Q: What does DFT-r2SCAN give for Cr2GaN (P63/mmc)?
A: The resistivity times mean free path along worst axis is 29.4 ×10⁻¹⁶ Ω m².

Task: estimate the DFT-r2SCAN result for TiMn6Si6 (P6/mmm).
Answer: resistivity times mean free path along worst axis 42.7 ×10⁻¹⁶ Ω m²

Task: estimate the r²SCAN+rVV10 result for tetragonal Ag2 Al1 Mg1 Se4 (I-4).
Answer: resistivity times mean free path along worst axis 44.6 ×10⁻¹⁶ Ω m²

Task: estimate the DFT-r2SCAN result for orthorhombic Ga1 Rh1 Ti6 (Amm2).
Answer: resistivity times mean free path along worst axis 50.6 ×10⁻¹⁶ Ω m²

Q: What does DFT-r2SCAN give for monoclinic As2 Au2 Ba1 (C2/m)?
A: The resistivity times mean free path along worst axis is 36.1 ×10⁻¹⁶ Ω m².

Q: What does DFT-r2SCAN give for orthorhombic Rh1 Ru1 V6 (Cmmm)?
A: The resistivity times mean free path along worst axis is 10.5 ×10⁻¹⁶ Ω m².

Task: estimate the DFT-r2SCAN result for hexagonal Ga1 Hf1 Pd1 (P-62c).
Answer: resistivity times mean free path along worst axis 105 ×10⁻¹⁶ Ω m²

Q: What does DFT-r2SCAN give for tetragonal Cu1 Ge3 Sr2 Zn4 (P-4m2)?
A: The resistivity times mean free path along worst axis is 42.0 ×10⁻¹⁶ Ω m².

Task: estimate the DFT-r2SCAN result for tetragonal In2 La1 Sc2 (P4/mbm).
Answer: resistivity times mean free path along worst axis 31.3 ×10⁻¹⁶ Ω m²

Q: What does DFT-r2SCAN give for rhombohedral Fe8 Hf3 In1 (R3m)?
A: The resistivity times mean free path along worst axis is 21.1 ×10⁻¹⁶ Ω m² and the spin polarisation of current is 47 %.

Q: What does r²SCAN+rVV10 give for monoclinic Bi1 Cd1 Sb1 (C2)?
A: The resistivity times mean free path along worst axis is 366 ×10⁻¹⁶ Ω m².

Q: What does DFT-r2SCAN give for orthorhombic Ni5 Zn1 (Pmmn)?
A: The resistivity times mean free path along worst axis is 10.9 ×10⁻¹⁶ Ω m² and the spin polarisation of current is 59 %.

Q: What does DFT-r2SCAN give for LaAu9Zn3 (C2/m)?
A: The resistivity times mean free path along worst axis is 17.0 ×10⁻¹⁶ Ω m².

Q: What does DFT-r2SCAN give for rhombohedral Ca3 Ni8 Pd1 (R-3m)?
A: The resistivity times mean free path along worst axis is 26.3 ×10⁻¹⁶ Ω m² and the spin polarisation of current is 21 %.

Q: What does DFT-r2SCAN give for orthorhombic Ag6 Au1 Ge1 (Amm2)?
A: The resistivity times mean free path along worst axis is 16.8 ×10⁻¹⁶ Ω m².

Task: estimate the DFT-r2SCAN result for monoclinic Cu2 In3 La3 (C2/m).
Answer: resistivity times mean free path along worst axis 30.1 ×10⁻¹⁶ Ω m²

Q: What does DFT-r2SCAN give for rhombohedral B6 Co12 Tb1 (R-3m)?
A: The resistivity times mean free path along worst axis is 17.4 ×10⁻¹⁶ Ω m² and the spin polarisation of current is 54 %.

Task: estimate the DFT-r2SCAN result for tetragonal Ag1 Pt2 Rh1 (P4/mmm).
Answer: resistivity times mean free path along worst axis 11.8 ×10⁻¹⁶ Ω m² and spin polarisation of current 9 %

Q: What does DFT-r2SCAN give for orthorhombic Mo3 Nb1 Ti2 (Cmmm)?
A: The resistivity times mean free path along worst axis is 7.31 ×10⁻¹⁶ Ω m².

Q: What does DFT-r2SCAN give for monoclinic In1 Pd2 Sr8 (C2/m)?
A: The resistivity times mean free path along worst axis is 40.1 ×10⁻¹⁶ Ω m².

Q: What does DFT-r2SCAN give for rhombohedral Au2 Sb1 Te1 (R3m)?
A: The resistivity times mean free path along worst axis is 14.4 ×10⁻¹⁶ Ω m².

Task: estimate the DFT-r2SCAN result for orthorhombic Ag6 Cu1 Mg5 (Immm).
Answer: resistivity times mean free path along worst axis 12.3 ×10⁻¹⁶ Ω m²

Task: estimate the DFT-r2SCAN result for tetragonal Se1 Ti1 Zr1 (P4/nmm).
Answer: resistivity times mean free path along worst axis 74.8 ×10⁻¹⁶ Ω m²

Task: estimate the DFT-r2SCAN result for monoclinic As4 Hf2 Ni4 Zr1 (Pm).
Answer: resistivity times mean free path along worst axis 164 ×10⁻¹⁶ Ω m²

Q: What does DFT-r2SCAN give for Y4Rh2CuGa (P4/mmm)?
A: The resistivity times mean free path along worst axis is 13.1 ×10⁻¹⁶ Ω m².

Task: estimate the DFT-r2SCAN result for Y2NiCu (P21/m).
Answer: resistivity times mean free path along worst axis 26.2 ×10⁻¹⁶ Ω m²

Q: What does DFT-r2SCAN give for monoclinic C3 Co3 Sc2 V4 (C2/c)?
A: The resistivity times mean free path along worst axis is 89.5 ×10⁻¹⁶ Ω m².

Task: estimate the DFT-r2SCAN result for hexagonal Ag6 Al6 Mg1 (P6/mmm).
Answer: resistivity times mean free path along worst axis 20.2 ×10⁻¹⁶ Ω m²

Q: What does DFT-r2SCAN give for rhombohedral Ca2 Pt7 (R-3m)?
A: The resistivity times mean free path along worst axis is 26.9 ×10⁻¹⁶ Ω m².

Task: estimate the DFT-r2SCAN result for monoclinic C3 Sc2 Ta1 (C2/m).
Answer: resistivity times mean free path along worst axis 13.3 ×10⁻¹⁶ Ω m²

Task: estimate the DFT-r2SCAN result for monoclinic Cu1 Pd1 Sn2 (P2_1/m).
Answer: resistivity times mean free path along worst axis 17.1 ×10⁻¹⁶ Ω m²

Q: What does DFT-r2SCAN give for orthorhombic Cu4 Ho3 Sn4 (Immm)?
A: The resistivity times mean free path along worst axis is 50.3 ×10⁻¹⁶ Ω m².